First-principles data

We ran r²SCAN+rVV10 on C12H20S6 [I41/a] and found that its enthalpy of formation is -0.07 eV/atom. We ran r²SCAN + SOC on tetragonal PtPdRhFe [I-4m2] and found that its magnetocrystalline anisotropy energy per unit volume is 10.4 MJ/m³, its E_MCA is 3.7 meV per magnetic atom, its μ₀H_K is 25 T, its magnetic hardness parameter is 3.42, its upper limit of the energy product is 223 kJ/m³ and its spin part of the magnetisation is 1.06 T. We ran r²SCAN+rVV10 on rhombohedral YbOCl [R-3m] (600 K) and found that its 50% thermal conductivity accumulation frequency is 64 cm⁻¹ and its 90% thermal conductivity accumulation frequency is 131 cm⁻¹. We ran HSE06 on monoclinic Ca2BaF6 [C2/m] and found that its computed bandgap energy is 8.33 eV. We ran r²SCAN+rVV10 shifted to the HSE06 gap on HoO(NO3) [Pcca] and found that its long-wavelength limit of the optical refractive index n_∞ is 1.85, its ε_∞ is 3.42, its refractive index at 589 nm is 1.88, its birefringence in the long-wavelength limit is 0.146, its birefringence at a wavelength of 589 nm is 0.161 and its Abbe's number is 38. We ran PET-OMat-S (machine-learned potential) on hexagonal MoNb2Ta2P5 [P-6m2] and found that its bulk modulus K is 194 GPa. We ran LDA on tetragonal SnAlCuSe4 [I-4] (biaxial ε_∥ = +1%, (001) plane) and found that its wavenumber of the lowest-lying optical phonon at the Brillouin zone centre (negative if imaginary) is 67.18 cm⁻¹. We ran r2SCAN on hexagonal CuLa2Ge3 [P-6m2] and found that its electronic DOS at the Fermi energy is 0.37 per eV per atom. We ran r2SCAN on rhombohedral Tb5Sm3N8 [R-3m] and found that its enthalpy of formation is -1.86 eV/atom. We ran r2SCAN on tetragonal Al2ZnPtLa [P4/nmm] and found that its ε_2^inter(0.5 eV) is 49, its ε_2^inter(0.75 eV) is 48, its ε_2^inter(1 eV) is 40, its ε_2^inter(1.25 eV) is 31, its ε_2^inter(1.5 eV) is 26 and its ε_2^inter(2 eV) is 15. When tetragonal GaAsS4 [I-4] is calculated with LDA (remark: doubtful), the orientationally averaged effective hole mass (harmonic average) is 0.463 m_0. We ran r2SCAN on hexagonal Be13Pd2Li3 [P-6m2] and found that its elastic shear modulus is 81 GPa and its E is 194 GPa. When monoclinic ThAsO4Br [C2/m] is calculated with r2SCAN, the electric field gradient V_zz at Th is 7.74 ×10²¹ V/m², the EFG asymmetry parameter η at the Th site is 0.29, the Th NQCC (absolute value) is 582 MHz, the maximum thorium nuclear quadrupole resonance (NQR) frequency is 172 MHz, the electric field gradient V_zz at As is 6.06 ×10²¹ V/m² and the EFG asymmetry parameter η at the As site is 0.45. When rhombohedral ZnS [R3m] (biaxial ε_∥ = +3%, (0001) plane) is calculated with PBEsol, the wavenumber of the lowest-lying optical phonon at the Brillouin zone centre (negative if imaginary) is 56.76 cm⁻¹. When YIr2 on 3C-SiC(110) is calculated with r2SCAN, the interfacial energy γ is 1.86 J m-2. We ran r²SCAN+rVV10 with HSE06 band edges on a cubic TiN (100)/trigonal Ge2Sb2Te5 (0001) Schottky contact (remark: this method failed a lab check: a barrier's change between two metals on one substrate) and found that its electron barrier height is -0.237 eV and its hole barrier height is 0.570 eV. When MoP [P-6m2] (+4.5% shear strain between [0001] and [11-20]) is calculated with HSE12s, the wavenumber of the lowest-lying optical phonon at the Brillouin zone centre (negative if imaginary) is 383.7 cm⁻¹. When tetragonal Cr3Ti2Sc [P4/mmm] ((001) in-plane biaxial strain of +3.6%, no out-of-plane cell relaxation) is calculated with PBEsol (remark: doubtful), the average distance from each atom to its closest neighbor is 2.721 angstrom, the distance from chromium to the closest atom in its first coordination shell is 2.667 angstrom and the d_max from Cr to its first coordination shell is 3.199 angstrom. When orthorhombic PdY3O [Cmcm] is calculated with r2SCAN, the enthalpy of formation is -1.61 eV/atom. We ran r2SCAN on tetragonal In2Sr3O5F2 [I4/mmm] and found that its elastic tensor component C11 is 162 GPa, its elastic tensor component C12 is 111 GPa, its elastic tensor component C13 is 73.1 GPa, its elastic tensor component C33 is 160 GPa, its elastic tensor component C44 is 27.4 GPa and its elastic tensor component C66 is 57.6 GPa. We ran r²SCAN+U shifted to the HSE06 gap on rhombohedral Sr6ScCrB6O18 [R-3] and found that its photon energy at which the direct absorption coefficient reaches 1 μm⁻¹ is 6.01 eV, its computed absorption onset energy minus bandgap is 0.59 eV, its photon energy at which the direct absorption coefficient reaches 10 μm⁻¹ is 6.11 eV, its direct-transition absorption coefficient α(589 nm) is 0.00 per μm and its theoretical maximum power conversion efficiency of a 0.5 μm thick solar cell from direct absorption is 0.0 %. We ran r²SCAN+U on BaTmFe4O7 [P21] and found that its total moment (4f moments not included) is 1 μB per formula unit and its μ₀M (excl. 4f moments) is 0.066 T. We ran r2SCAN on CdS (0001) contacted by ScAs and found that its interfacial energy γ is -1.25 J m-2. We ran SG4 on TiVNi8 [Pmmm] and found that its mean atomic volume is 11.0 A^3/atom.